Calculated properties

compound & space group & method & result \\
\hline
Al$_2$Ga$_6$Y & #191 & r²SCAN & cell volume 164.5 Å³; number of atoms in the cell 9 \\
Cd$_3$HgS$_2$Te$_2$ & #156 & optB88-vdW & cell volume 251.5 Å³; number of formula units Z 1 \\
Cu$_2$MgSSiTe$_3$ & #8 & r²SCAN & cell volume (Z = 2) 402.9 Å³; volume per atom 25.18 Å³ \\
ZnSb2S & R3m & rVV10 & cell volume (hexagonal axes) 343.0 Å³; number of formula units Z 3 \\
Al$_5$Hf & #65 & PBEsol & cell volume (Z = 2) 200.1 Å³ \\
AlAs$_3$Ga$_2$ & #156 & PET-OMat-S (machine-learned potential) & cell volume (6 atoms) 142.3 Å³ \\
Bi(PO3F)(IO3) & P21/c & r2SCAN+rVV10 & cell volume 546.8 Å³; number of formula units Z 4 \\
PS$_3$Sb$_2$Sc$_6$ & #12 & OFR2 & cell volume (24 atoms) 479.7 Å³; volume per atom 19.99 Å³ \\
Pb2O(SO4) & C2/m & r²SCAN & cell volume 503.0 Å³; number of formula units Z 4 \\
Cu$_4$MnTe$_4$ & #12 & r²SCAN & cell volume 403.6 Å³; number of formula units Z 2; volume per atom 22.42 Å³ \\
GaNbO$_4$ & #119 & MACE-MPA-0 (machine-learned potential) & cell volume 152.5 Å³; number of formula units Z 2 \\
GeN3Cl & P21/m & PBEsol & cell volume 167.6 Å³; number of atoms in the cell 10 \\
BaHOBr & P63mc & AM05 & cell volume (8 atoms) 189.1 Å³ \\
ZrTiN & Pmmn & r2SCAN+SOC & cell volume (Z = 2) 86.72 Å³; volume per atom 14.45 Å³ \\
Mg4IrCu & I422 & PBEsol & cell volume (12 atoms) 214.4 Å³ \\
Zn2SnTe4 & I-42m & r²SCAN & cell volume 454.3 Å³; number of atoms in the cell 14 \\
AsS$_3$Sb$_3$ & #160 & MACE-MPA-0 (machine-learned potential) & cell volume (hexagonal axes, Z = 3) 646.7 Å³ \\
Pt5PbP & P4/mmm & PET-OMat-S (machine-learned potential) & cell volume (7 atoms) 117.7 Å³ \\
Co$_3$Ni & #123 & LDA & cell volume (4 atoms) 40.14 Å³; volume per atom 10.04 Å³ \\
Cu3Au-type Pt$_3$Sc & - & PBEsol & cell volume 61.70 Å³; number of formula units Z 1 \\
BaInPdSi$_2$ & #107 & r²SCAN & cell volume 225.1 Å³; number of atoms in the cell 10 \\
GeSb$_4$Te$_4$ & #164 & r2SCAN+rVV10 & cell volume 277.5 Å³; number of formula units Z 1 \\
TaRuO4 & P21/c & MACE-MPA-0 (machine-learned potential) & cell volume 126.7 Å³; number of atoms in the cell 12; volume per atom 10.56 Å³ \\
CaI2 & Pnnm & r²SCAN & cell volume (Z = 2) 251.4 Å³; volume per atom 41.89 Å³ \\